Formula & Symmetry & System & Functional & Static ω_min in the supercell (SCPH, r2SCAN-corrected ML potential, T = 600 K) [1/cm] & Static-limit frequency of the lowest-lying mode that doubles the unit cell, from SCPH at 600 K with a machine-learned potential corrected to the r2SCAN level [1/cm] & Static frequency of the lowest-lying zone-centre optic mode at 600 K by SCPH with an interatomic potential corrected to the r2SCAN level [1/cm] & Static frequency of the lowest zone-center optical phonon, if polar, at 600 K (SCPH, r2SCAN-corrected potential) [1/cm] & SCPH anharmonicity parameter σ at T = 600 K with an interatomic potential corrected to the r2SCAN+rVV10 level & V(600 K) from SCPH with an ML potential corrected to r²SCAN [Å3/atom] \\
\hline
AgPb3SbTe5 & No. 160 & temperature: 600 & self-consistent phonons (a learned potential corrected by r2SCAN+rVV10, on DFT's structure as the potential relaxed it when warm) & 10 & 10 & 26 & 26 & 0.50 & 32.79 \\